DFT results

formula	space group	method	result
Y₅Mo₂O₁₂	C2/m	r²SCAN	unit cell volume (38 atoms) 501.0 Å³
Pb5Si3	Amm2	HSE	unit cell volume (16 atoms) 514.8 Å³
Y7Cu3Te12	P1	r²SCAN	unit cell volume 689.0 Å³; number of formula units Z 1
PtAg	P6̄m2	GGA-PBE	unit cell volume 32.92 Å³; number of atoms in the cell 2
LiHg₂InTe₄	I4̄2m	r2SCAN+rVV10	unit cell volume 537.6 Å³; number of formula units Z 2; volume per atom 33.60 Å³
NaAg₄Cl₅	I4/mmm	HISS+SOC	unit cell volume 436.7 Å³; number of atoms in the cell 20
Sn₄SSeTe₂	Cmmm	GGA-PBEsol	unit cell volume (16 atoms) 449.9 Å³
LaAgTe₂	P2₁/c	HSE	unit cell volume 484.3 Å³; number of formula units Z 4; volume per atom 30.27 Å³
Li3CuB3O7	P-1	r2SCAN+U	unit cell volume (Z = 2) 269.6 Å³
IrCu₂Ga	P4/mmm	MACE-MPA-0 (machine-learned potential)	unit cell volume (4 atoms) 52.82 Å³
Bi₂MnGaO₆	P1	r2SCAN+U	unit cell volume (Z = 1) 124.1 Å³
InGaSe2	P-6m2	PBE+D3	unit cell volume 221.3 Å³; number of formula units Z 2
MnP-type nickel germanide	-	LDA	unit cell volume 101.3 Å³; number of formula units Z 4
La₃Co₂Si₂N₃	I4/mmm	PET-OMat-S (machine-learned potential)	unit cell volume 319.0 Å³; number of formula units Z 2
β-hafnium nitride iodide	-	PBE+D3(BJ)	unit cell volume (hexagonal axes) 364.1 Å³; number of formula units Z 6
CsKPdH₂	I4mm	GGA-PBEsol	unit cell volume 230.6 Å³; number of formula units Z 2
cubic rhenium trioxide	-	GGA-PBE	unit cell volume 54.11 Å³; number of formula units Z 1
Mg₂ZnCdO₄	C2/m	SevenNet-0 (machine-learned potential)	unit cell volume 173.3 Å³; number of formula units Z 2
YPbH	P6̄m2	r²SCAN	unit cell volume 60.54 Å³; number of atoms in the cell 3
Ni₆In₂N	Fm3̄m	vdW-DF3-opt1	unit cell volume (Z = 4) 424.2 Å³; volume per atom 11.78 Å³
Sr₄SbTe₂Cl	I4/mmm	GGA-PBEsol	unit cell volume 557.1 Å³; number of formula units Z 2
Na2Pd6Si	Fm-3m	r²SCAN	unit cell volume 601.6 Å³; number of formula units Z 4
Sr₂SnPbSi	Pm	r²SCAN	unit cell volume (5 atoms) 156.2 Å³
K₄Li₄Te₃S	I4mm	PET-OMAD-S (machine-learned potential)	unit cell volume 653.5 Å³; number of atoms in the cell 24; volume per atom 27.23 Å³